First-principles data

At the r2SCAN+U level, the sodium silver chromium chloride Na2AgCrCl6 (P2_1/c, monoclinic) shows a magnetic moment per atom of 0.30 μB/atom.

According to DFT (r2SCAN), In6P2As3Sb (P2/m) has a Debye temperature from elastic wave velocities of 257.6 K.

At the hybrid DFT (HSE06) level, RbClO2 (Cmcm, orthorhombic) shows a calculated direct band gap of 4.75 eV and a calculated band gap including spin-orbit coupling of 4.23 eV.

At the MACE-MPA-0 (machine-learned potential) level, the scandium aluminum nitride Sc9Al3N2 (P-3m1, trigonal) (+1.5% biaxial strain in the (0001) plane) shows an energy difference ΔE with respect to the unstrained lattice of 5.130 meV/atom and an average in-plane stress (tensile positive) of 2.842 GPa.

According to DFT (r2SCAN), intermetallic Sc5Ir4Sn (P4/mmm, tetragonal) has a reflectivity at 450 nm of 40 %, a reflectivity at 550 nm of 53 %, a reflectivity at 633 nm of 62 % and a reflectivity at 650 nm of 62 %.

At the r2SCAN+rVV10 level, the barium copper silver antimonide BaCuAgSb2 (P4/nmm, tetragonal) shows an interband part of Im ε(ω) at a photon energy of 3 eV of 16 and an interband part of Im ε(ω) at a photon energy of 5 eV of 6.9.

According to DFT (r2SCAN), Nb2Ru5GeB2 (P4/mbm) has an optical absorption per unit volume of a small spherical particle in water between 400 and 700 nm of 7.6 μm²/μm³ and an optical absorption per unit volume of a small spherical particle in water between 700 and 1350 nm of 2.6 μm²/μm³.

According to r2SCAN+U+rVV10, the cesium iron chloride Cs3FeCl5 (I4/mcm, tetragonal) has a spontaneous magnetization of 0.15 T.

At the DFT (r2SCAN) level, intermetallic Y3Mg3Rh2Al (P-62m, hexagonal) shows a free-carrier plasma energy without interband screening of 3.74 eV, a smallest principal Drude plasma energy ħω_p of 2.92 eV, a lowest plasmon energy of 12.69 eV, a localized surface plasmon resonance quality factor −ε1/ε2 at 633 nm of 0.26, a solar absorptance αs (opaque) of 36 % and a visible transmittance T_vis at a film thickness of 10 nm of 22 %.

According to DFT (r2SCAN), a (001) slab of intermetallic ZrGa2Al3 (C2/c, monoclinic) (15.6 Å film) has a WF of 4.10 eV.

At the r2SCAN+rVV10 level, ZnH6S4O16 (P2_1/c, monoclinic) shows an elastic stiffness C46 of -5.0 GPa.

According to r2SCANh, anti-La2O3-type Mg3Sb2 has a calculated direct band gap of 2.16 eV.

At the DFT (r2SCAN) level, the rubidium potassium rhodium hydride Rb2KRhH6 (Fm-3m, cubic) shows an average electron effective mass of 0.64 m_e.

At the r2SCAN+U level, the lanthanum iron oxide La2FeO5 (Pnma, orthorhombic) shows a spontaneous magnetization of 0.38 T and a DOS spin polarization at EF of 100 %.

According to r2SCAN+U, Na2CeYF8 (I-4m2) has a spontaneous magnetization of 0.070 T.

According to DFT (r2SCAN), the indium gallium oxide In3GaO6 (R3, rhombohedral) has a static εr of 13.1.

At the DFT (r2SCAN) level, the strontium ruthenium fluoride SrRuF6 (P-1, triclinic) shows a r.m.s. amplitude of vibration of strontium parallel to the a axis at 298 K of 0.106 Å, an rms displacement of Sr along the b axis at 298 K of 0.105 Å, a root-mean-square displacement of strontium along the c axis at 298 K of 0.115 Å, a r.m.s. amplitude of vibration of ruthenium parallel to the a axis at 298 K of 0.083 Å, an rms displacement of Ru along the b axis at 298 K of 0.083 Å and a root-mean-square displacement of ruthenium along the c axis at 298 K of 0.085 Å.

According to r2SCAN+rVV10 shifted to the HSE06 gap, N2BrCl (C2/c, monoclinic) has a photon energy at which the direct absorption coefficient reaches 1 μm⁻¹ of 3.91 eV, a calculated absorption edge offset above Eg of 0.62 eV, a photon energy at which the direct absorption coefficient reaches 10 μm⁻¹ of 4.00 eV, a coefficient of direct absorption for 589 nm light of 0.00 per μm and a theoretical maximum power conversion efficiency of a 0.5 μm thick solar cell from direct absorption of 0.1 %.

At the DFT (r2SCAN) level, AgTaSe3 (Cmcm) shows a principal EFG component Vzz at the Ag site of -14.6 ×10²¹ V/m², an electric field gradient asymmetry η at the silver nucleus of 0.17, a principal EFG component Vzz at the Ta site of -7.53 ×10²¹ V/m², an electric field gradient asymmetry η at the tantalum nucleus of 0.91, a Ta NQCC (absolute value) of 577 MHz and a position of the highest-frequency peak in the tantalum NQR spectrum of 113 MHz.

According to DFT (r2SCAN), Mg2Pd5Pt4 (P-1) has an elastic stiffness C45 of -13.4 GPa, an elastic stiffness C46 of -7.7 GPa and an elastic stiffness C56 of 7.7 GPa.

At the HSEsol level, sodium trititanate (P2_1/m, monoclinic) shows a calculated bandgap of 4.91 eV. When it is measured, the optical gap is 3.7 eV (pristine, undoped, UV-vis diffuse reflectance).

According to hybrid DFT (HSE06), V(O) in double perovskite WCaSr2O6 (P2_1/c, monoclinic) (site 4e at 0.27 0.73 0.45) (remark: further charges may be stable) has a transition level ε(+2/+1) measured from the VBM of 3.66 eV, a transition level ε(+2/+1) measured down from the CBM of 0.97 eV and a transition level ε(+1/0) measured from the VBM of 4.19 eV.

At the DFT (r2SCAN) level, Pb3Si2B6O16 (P-1, triclinic) shows a Pb 6s PDOS per atom integrated over occupied states of 1.9, a band center ε_6s − E_VBM of occupied Pb states of -5.02 eV, a Pb 6p PDOS per atom integrated over occupied states of 0.8, a band center ε_6p − E_VBM of occupied Pb states of -3.16 eV, a Si 3p PDOS per atom integrated over occupied states of 0.9 and a band center ε_3p − E_VBM of occupied Si states of -5.23 eV.

At the DFT (r2SCAN) level, intermetallic Pt2Au2Zn3 (C2/m, monoclinic) shows a reflectivity at 450 nm of 52 %, a reflectivity at 550 nm of 57 %, a reflectivity at 633 nm of 59 % and a reflectivity at 650 nm of 60 %.